Compound; Space group; Case; Functional; Margin from the conduction edge up to the lowest empty d level by G0W0 from r2SCAN [eV]
SrRu2O6; P-31m; start: r²SCAN; spin-polarised G₀W₀@r2SCAN; 0.00